DFT results

Calculations on Mg2Al2C2S (R-3m) with diffusion Monte Carlo on cohesion (with LDA's fixed nodes, against r²SCAN+rVV10) yield a diffusion Monte Carlo correction to the cohesive energy of -0.19 eV atom⁻¹.